Simulation summary

ScLaCuGa in F-43m was studied in r2SCAN, where its volume of the conventional unit cell equals 354.1 Å³ and its number of formula units Z equals 4.
Within MACE-MPA-0 (machine-learned potential), Co4NiIn5 in P4/mmm is found to have a volume of the conventional unit cell of 153.4 Å³ and a number of formula units Z of 1.
Ba<sub>2</sub>AlTe<sub>4</sub> in P2<sub>1</sub>/m, no. 11 was studied in r2SCAN, where its volume of the conventional unit cell equals 524.3 Å³ and its number of formula units Z equals 2.
Pb<sub>6</sub>Sn<sub>2</sub>Te<sub>3</sub>S<sub>5</sub> in Cm, no. 8 was studied in PBEsol, where its volume of the conventional unit cell equals 908.7 Å³ and its number of formula units Z equals 2.
Within LDA, InGa<sub>2</sub>AlAs<sub>4</sub> in I-42m, no. 121 is found to have a volume of the conventional unit cell of 373.4 Å³, a number of formula units Z of 2 and a volume per atom of 23.34 Å³.
Ni<sub>3</sub>Ge(BO<sub>3</sub>)<sub>2</sub>(CO<sub>3</sub>)<sub>2</sub> in R-3, no. 148 was studied in r2SCAN, where its volume of the conventional unit cell (hexagonal axes, 60 atoms) equals 523.8 Å³.
Within WC, Rh<sub>2</sub>Sn<sub>3</sub>Pb in Fmm2, no. 42 is found to have a volume of the conventional unit cell (Z = 4) of 488.7 Å³.
Within r2SCAN, Ba<sub>5</sub>Zn<sub>6</sub> in Cmmm, no. 65 is found to have a volume of the conventional unit cell of 730.6 Å³ and a number of atoms in the cell of 22.
Within PET-MAD-S 1.6+D3(BJ) (machine-learned potential), Cd<sub>2</sub>Zn<sub>3</sub>S<sub>2</sub>Te<sub>3</sub> in Cm, no. 8 is found to have a volume of the conventional unit cell (20 atoms) of 533.7 Å³ and a volume per atom of 26.69 Å³.
Mo<sub>2</sub>Co<sub>3</sub>Ni in P-6m2, no. 187 was studied in PBEsol (remark: doubtful), where its volume of the conventional unit cell equals 72.43 Å³ and its number of atoms in the cell equals 6.
FeCo<sub>2</sub>Ni<sub>3</sub> in C2/m, no. 12 was studied in PET-OMat-S (machine-learned potential), where its volume of the conventional unit cell (12 atoms) equals 131.3 Å³ and its volume per atom equals 10.94 Å³.
Within PBEsol, Ni5Au7AgSb3 in Amm2 is found to have a volume of the conventional unit cell (Z = 2) of 516.1 Å³.
Within PBEsol, RhSnTe in P2<sub>1</sub>/c, no. 14 is found to have a volume of the conventional unit cell of 264.2 Å³, a number of formula units Z of 4 and a volume per atom of 22.01 Å³.
Mg<sub>2</sub>Rh<sub>2</sub>Ga<sub>3</sub> in C2/m, no. 12 was studied in SevenNet-l3i5 (machine-learned potential) (remark: doubtful: it relaxed to a cell whose proportions differ from the given one's by over 8%), where its volume of the conventional unit cell equals 240.1 Å³ and its number of atoms in the cell equals 14.
Sb4Se3Te3 in R-3m was studied in r2SCAN+D3(BJ), where its volume of the conventional unit cell (hexagonal axes) equals 891.8 Å³ and its number of formula units Z equals 3.
C36H32O4 in P-1 was studied in rVV10, where its volume of the conventional unit cell equals 655.8 Å³, its number of formula units Z equals 1 and its volume per atom equals 9.108 Å³.
Ba3V2O3S4 in P63 was studied in CHGNet 0.3.0 (machine-learned potential), where its volume of the conventional unit cell equals 551.4 Å³ and its number of formula units Z equals 2.
Within PBE, K<sub>2</sub>ThO<sub>3</sub> in C2/m, no. 12 is found to have a volume of the conventional unit cell (Z = 4) of 457.9 Å³.
Within PBE, CsCl-type CsBr in Pm-3m, no. 221 is found to have a volume of the conventional unit cell (Z = 1) of 84.73 Å³.
SrCaZnGa in Amm2, no. 38 was studied in r2SCAN, where its volume of the conventional unit cell (Z = 2) equals 227.5 Å³.
Within PBE, LaZrRe4 in P-3m1 is found to have a volume of the conventional unit cell of 225.2 Å³ and a number of atoms in the cell of 12.
MgPbP<sub>2</sub> in I-42d, no. 122 was studied in PET-OMAD-S+D3(BJ) (machine-learned potential), where its volume of the conventional unit cell (16 atoms) equals 405.8 Å³.
Within PBEsol, Mg<sub>3</sub>NiO<sub>4</sub> in Pm-3m, no. 221 is found to have a volume of the conventional unit cell (8 atoms) of 73.11 Å³.
MgHfF<sub>6</sub> in P4<sub>2</sub>/m, no. 84 was studied in r2SCAN, where its volume of the conventional unit cell equals 174.7 Å³ and its number of atoms in the cell equals 16.